crystal & symmetry & theory & result \\
\hline
strontium hafnate & Pnma & r2SCAN & VBM shift per unit temperature at 300 K excluding lattice expansion 0.50 meV/K; VBM ZPR (fixed lattice) 464 meV; fixed-lattice ΔE$_{VBM}$(300 K) 549 meV \\
AsFHfO$_{4}$ & C2/m & r2SCAN & slope of the CB edge energy vs. temperature at T = 300 K in a fixed cell -0.81 meV/K; zero-point shift ΔE$_{CBM}$ excluding lattice expansion -469 meV; electron–phonon renormalisation of the conduction band minimum at 300 K with fixed lattice parameters -605 meV \\
zirconium molybdate & C2/m & r2SCAN & slope of the CB edge energy vs. temperature at T = 300 K in a fixed cell -0.15 meV/K; zero-point shift ΔE$_{CBM}$ excluding lattice expansion -192 meV; electron–phonon renormalisation of the conduction band minimum at 300 K with fixed lattice parameters -214 meV \\
MgHg2CdS4 & I-42m & r2SCAN & VBM shift per unit temperature at 300 K excluding lattice expansion 0.13 meV/K; VBM ZPR (fixed lattice) 52 meV; fixed-lattice ΔE$_{VBM}$(300 K) 74 meV \\